Formula & Space group & Functional & Remark & Magnetic moment [μB per formula unit] \\
\hline
Sc2MnCo3 & P-3m1 & DFT-PBEsol & another spin order may be lower & 4.52 \\
Na2Cu2ZnTe3 & P63mc & DFT-r2SCAN & - & 0.00 \\
SnTiNi2 & Fm-3m, no. 225 & PBE0 & - & 0.00 \\
In3MgAs3Te & R3m, no. 160 & r2SCAN+rVV10 & - & 0.00 \\
Ti4GeN3 & P63/mmc & DFT-r2SCAN & - & 0.00 \\
Cs9C2N2I7 & C2/m, no. 12 & DFT-r2SCAN & - & 0.00 \\
LiIn2N2 & P63/mmc & DFT-r2SCAN & - & 0.00 \\
Mg2Rh3Si & P4132 & DFT-r2SCAN & - & 0.00 \\